Simulation summary

compound, space group, method, remark, "E_mix (ref. ZnGaAlS₄ and ZnGaAlO₄, both I4̄) [meV per atom]"
ZnGaAlSO3, P1, MS-PBEl, doubtful: it includes the strain energy of another functional's geometry, 24.53